DFT results

| Crystal | Symmetry | System | Functional | Remark | Result |
|---|---|---|---|---|---|
| MnFe2Ga | Immm | (010) surface, 6.0 Å film | PBEsol | - | average DOS within approximately ±0.2 eV of the Fermi level 0.970 states/eV per atom; spin polarization near E_F -15.30 %; largest atomic spin magnetic moment 3.354 μB |
| CuGa2Te4 | P-42m, No. 111 | - | HSE06 | - | average DOS within approximately ±0.2 eV of the Fermi level 0.378 states/eV per atom |
| VSnSSe3 | Pm, No. 6 | isolated sheet, 2 layers | r²SCAN+D3(BJ) | - | average DOS within approximately ±0.2 eV of the Fermi level 0.341 states/eV per atom |
| Pd3B | P6322 | - | HSE06 | - | average DOS within approximately ±0.2 eV of the Fermi level 0.284 states/eV per atom |
| Hf7Mo | P4/mmm, No. 123 | - | r2SCAN | - | average DOS within approximately ±0.2 eV of the Fermi level 1.398 states/eV per atom |
| NbS | Pm-3m, No. 221 | - | rMS-RPBEl | - | average DOS within approximately ±0.2 eV of the Fermi level 0.510 states/eV per atom |
| RhNi2Sn | P4/mmm, No. 123 | - | r2SCAN | - | average DOS within approximately ±0.2 eV of the Fermi level 0.602 states/eV per atom; Fermi velocity averaged over the Fermi surface 3.063 10⁵ m/s; spin polarization near E_F -30.80 %; largest atomic spin magnetic moment 0.523 μB |
| Sc2MnCuC | P4/mmm | - | HSE06 | not the ground state | average DOS within approximately ±0.2 eV of the Fermi level 0.286 states/eV per atom; spin polarization near E_F 28.49 %; largest atomic spin magnetic moment 3.151 μB |
| Zr2TaSiC4 | P3m1, No. 156 | +3% biaxial strain in the (11-20) plane, other dimensions held | PBEsol | - | average DOS within approximately ±0.2 eV of the Fermi level 0.414 states/eV per atom; strain energy 29.98 meV/atom; average in-plane stress (tensile positive) 10.67 GPa |
| Ga5PN2Sb2 | R3m | - | HSE06 | - | average DOS within approximately ±0.2 eV of the Fermi level 0.144 states/eV per atom |
| PtPd6Cu | P4/mmm, No. 123 | on the lattice of PtPd6Au | LDA | - | average DOS within approximately ±0.2 eV of the Fermi level 1.850 states/eV per atom |
| ZrV2N | P4/nmm, No. 129 | - | AM05 | - | average DOS within approximately ±0.2 eV of the Fermi level 0.799 states/eV per atom |